Calculated properties

AgNO3 (Pbca) | DFT-r2SCAN | m*_DOS (electrons) 1.5 m0 | effective density of states at the conduction band edge at 300 K 4.7e+19 cm⁻³ | energy difference between the first and second conduction bands 0.10 eV | effective mass (holes) 2.8 m0 | m_h* (DOS) 2.6 m0 | effective valence band density of states (300 K) 1.1e+20 cm⁻³
thallium silver uranium sulfide (Tl2Ag2US4) (C2/m) | DFT-r2SCAN | m*_DOS (electrons) 2.6 m0 | effective density of states at the conduction band edge at 300 K 1e+20 cm⁻³ | ΔE to next CB (same spin) 0.10 eV | opposite-spin CB edge relative to the overall CB minimum 0.18 eV | effective mass (holes) 3.2 m0 | m_h* (DOS) 3.2 m0
FrRbH2Cl4 (I422) | r²SCAN+rVV10 | m*_DOS (electrons) 0.42 m0 | effective density of states at the conduction band edge at 300 K 6.8e+18 cm⁻³ | energy difference between the first and second conduction bands 1.12 eV | effective mass (holes) 2.6 m0 | m_h* (DOS) 5.7 m0 | effective valence band density of states (300 K) 3.5e+20 cm⁻³
C12H14BrNO2 (P21) | r²SCAN+rVV10 | m*_DOS (electrons) 14 m0 | effective density of states at the conduction band edge at 300 K 1.3e+21 cm⁻³ | energy difference between the first and second conduction bands 0.00 eV | effective mass (holes) 13 m0 | m_h* (DOS) 7.2 m0 | effective valence band density of states (300 K) 4.8e+20 cm⁻³
barium silver telluride (Ba3Ag2Te4) (C2/m) | r²SCAN+rVV10 | m*_DOS (electrons) 0.71 m0 | effective density of states at the conduction band edge at 300 K 1.5e+19 cm⁻³ | energy difference between the first and second conduction bands 0.36 eV | effective mass (holes) 0.74 m0 | m_h* (DOS) 1.4 m0 | effective valence band density of states (300 K) 4.2e+19 cm⁻³
beryllium cadmium tin arsenide (BeCdSn2As4) (I-42m) | r²SCAN+rVV10 | m*_DOS (electrons) 0.24 m0 | effective density of states at the conduction band edge at 300 K 2.9e+18 cm⁻³ | energy difference between the first and second conduction bands 1.07 eV | effective mass (holes) 0.39 m0 | m_h* (DOS) 0.80 m0 | effective valence band density of states (300 K) 1.8e+19 cm⁻³
potassium zinc oxide (K6ZnO4) (P63mc) | DFT-r2SCAN | m*_DOS (electrons) 0.49 m0 | effective density of states at the conduction band edge at 300 K 8.6e+18 cm⁻³ | energy difference between the first and second conduction bands 1.67 eV | effective mass (holes) 34 m0 | m_h* (DOS) 26 m0 | effective valence band density of states (300 K) 3.3e+21 cm⁻³
C2H8I3NSn (Pna21) | r²SCAN+rVV10 | m*_DOS (electrons) 4.1 m0 | effective density of states at the conduction band edge at 300 K 2.1e+20 cm⁻³ | energy difference between the first and second conduction bands 0.00 eV | effective mass (holes) 1.5 m0 | m_h* (DOS) 2.0 m0 | effective valence band density of states (300 K) 7.1e+19 cm⁻³
Rb4Pa3NpS12 (Im-3m) | r²SCAN+rVV10 | m*_DOS (electrons) 3.3 m0 | effective density of states at the conduction band edge at 300 K 1.5e+20 cm⁻³ | ΔE to next CB (same spin) 0.05 eV | opposite-spin CB edge relative to the overall CB minimum 0.57 eV | effective mass (holes) 1.4 m0 | m_h* (DOS) 3.6 m0
thallium neptunium plutonium telluride (Tl3NpPu2Te6) (C2/m) | r²SCAN+rVV10 | m*_DOS (electrons) 11 m0 | effective density of states at the conduction band edge at 300 K 8.9e+20 cm⁻³ | ΔE to next CB (same spin) 0.00 eV | effective mass (holes) 0.67 m0 | m_h* (DOS) 0.60 m0 | effective valence band density of states (300 K) 1.2e+19 cm⁻³
C19H10BrCl3O (P-1) | r²SCAN+rVV10 | m*_DOS (electrons) 4.6 m0 | effective density of states at the conduction band edge at 300 K 2.5e+20 cm⁻³ | energy difference between the first and second conduction bands 0.09 eV | effective mass (holes) 3.9 m0 | m_h* (DOS) 3.7 m0 | effective valence band density of states (300 K) 1.8e+20 cm⁻³
thallium dysprosium actinium telluride (Tl3Dy2AcTe6) (C2/m) | r²SCAN+rVV10 | m*_DOS (electrons) 1.7 m0 | effective density of states at the conduction band edge at 300 K 5.7e+19 cm⁻³ | energy difference between the first and second conduction bands 0.04 eV | effective mass (holes) 0.25 m0 | m_h* (DOS) 0.24 m0 | effective valence band density of states (300 K) 2.9e+18 cm⁻³
lithium cerium phosphide (Li2CeP2) (P-3m1) | DFT-r2SCAN | m*_DOS (electrons) 21 m0 | effective density of states at the conduction band edge at 300 K 2.4e+21 cm⁻³ | energy difference between the first and second conduction bands 0.05 eV | effective mass (holes) 1.6 m0 | m_h* (DOS) 6.7 m0 | effective valence band density of states (300 K) 4.4e+20 cm⁻³
rubidium osmium oxide (Rb2OsO3) (P63/m) | r²SCAN+rVV10 | m*_DOS (electrons) 39 m0 | effective density of states at the conduction band edge at 300 K 6.2e+21 cm⁻³ | ΔE to next CB (same spin) 0.00 eV | m_h* (DOS) 48 m0 | effective valence band density of states (300 K) 8.4e+21 cm⁻³ | valence-band separation E_v1 − E_v2 within the VBM spin channel 0.00 eV
BaCu2Te2 (Pnma) | r²SCAN+rVV10 | m*_DOS (electrons) 1.1 m0 | effective density of states at the conduction band edge at 300 K 3e+19 cm⁻³ | energy difference between the first and second conduction bands 0.00 eV | effective mass (holes) 0.46 m0 | m_h* (DOS) 0.58 m0 | effective valence band density of states (300 K) 1.1e+19 cm⁻³
radium praseodymium niobium oxide (Ra2PrNbO6) (C2/m) | DFT-r2SCAN | m*_DOS (electrons) 1.4 m0 | effective density of states at the conduction band edge at 300 K 4.2e+19 cm⁻³ | energy difference between the first and second conduction bands 0.66 eV | effective mass (holes) 3.8 m0 | m_h* (DOS) 12 m0 | effective valence band density of states (300 K) 1.1e+21 cm⁻³